DFT results

NaZr3Te6 (P-3m1)
functional: the bands' velocities (r²SCAN, with PBEsol's spin-orbit correction)
unscreened plasma frequency ω_p from the r²SCAN functional: 2.31 eV

Bi2AgY (P4/nmm)
functional: r2SCAN
unscreened plasma frequency ω_p from the r²SCAN functional: 4.67 eV
electrical resistivity of a square nanowire 8 nm wide at 300 K (r2SCAN): 43.0 μΩ-cm
phonon contribution to the resistivity at 77 K (Ziman formula, r2SCAN meta-GGA): 4.81 μΩ-cm
τ_Drude (300 K, r2SCAN): 9.9 fs
r2SCAN phonon-limited TCR at 300 K: 0.343 % per K
resistivity anisotropy ρ_max/ρ_min (r2SCAN): 3.58

Dy2GeSe (C2/c)
functional: r2SCAN
unscreened plasma frequency ω_p from the r²SCAN functional: 2.01 eV
electrical resistivity of a square nanowire 8 nm wide at 300 K (r2SCAN): 84.2 μΩ-cm
phonon contribution to the resistivity at 77 K (Ziman formula, r2SCAN meta-GGA): 5.34 μΩ-cm
τ_Drude (300 K, r2SCAN): 34.8 fs
r2SCAN phonon-limited TCR at 300 K: 0.361 % per K
resistivity anisotropy ρ_max/ρ_min (r2SCAN): 1.24